Simulation summary

MgSnF₄ (P1̄)
functional: DFT (r2SCAN)
maximum phonon frequency: 559 cm⁻¹
highest zone-center longitudinal optical phonon frequency: 559 cm⁻¹
average phonon frequency: 255 cm⁻¹
Debye temperature from the mean lattice vibrational frequency: 489 K
largest gap in the vibrational density of states (VDOS): 0 cm⁻¹
zero-point energy: 47.4 meV/atom

GeAt₄O₁₂ (P1̄), W-on-At substitution (W_At), site 2i at 0.49 0.78 0.73
functional: hybrid DFT (HSE06)
transition level ε(+/−) measured from the VBM: 2.10 eV
transition level ε(+/−) measured down from the CBM: 1.21 eV

Ba₆NiPt₂ (C2/m)
functional: r2SCAN+rVV10
stacking period per layer in the parent crystal: 7.36 angstrom
shortest interatomic distance between layers: 4.79 angstrom

YPt₅Si (P4/mmm)
functional: DFT (r2SCAN)
bulk modulus: 203 GPa